First-principles data

Crystal; Space group; Case; Functional; DFT energy gap at the PBEsol level [eV]
TaRu4Al3; Im-3m, No. 229; compare: mixture; DFT (PBEsol); 0.00